Calculated properties

compound & space group & theory & remark & ratio of bulk modulus to shear modulus & longitudinal sound velocity [km/s] & shear sound velocity [km/s] & Debye sound velocity v$_D$ [km/s] & Θ$_D$ [K] & minimal lattice thermal conductivity (k$_{min}$) [W/m-K] \\
\hline
ZrTiS$_4$ & P-3m1 & r2SCAN+rVV10 & - & 1.42 & 4.66 & 2.80 & 3.10 & 334 & 0.75 \\
La$_2$Pt$_4$GeSi$_3$ & P-4m2 & r2SCAN & metallic, and in good metals electrons carry most of the heat & 2.78 & 4.52 & 2.23 & 2.50 & 281 & 0.71 \\
Eu$_5$Si$_3$ & I4/mcm & r2SCAN & metallic, and in good metals electrons carry most of the heat & 1.47 & 3.47 & 2.07 & 2.30 & 225 & 0.46 \\
Y3Ir2PtSn3 & P-62m & r2SCAN & metallic, and in good metals electrons carry most of the heat & 3.20 & 4.11 & 1.93 & 2.17 & 233 & 0.58 \\